Mo13S25 (Pmma, No. 51) by r²SCAN+D4 → unit cell volume (76 atoms) 1397 Å³, volume per atom 18.38 Å³
TaWS3Se (P3m1, No. 156) by HSE06+D3(BJ) → unit cell volume (6 atoms) 108.3 Å³
Y4AgS2 (Cmcm) by r2SCAN meta-GGA → unit cell volume 684.6 Å³, number of atoms in the cell 28
HgZn3S4 (P3m1, No. 156) by SevenNet-0 (machine-learned potential) → unit cell volume 174.4 Å³, number of formula units Z 1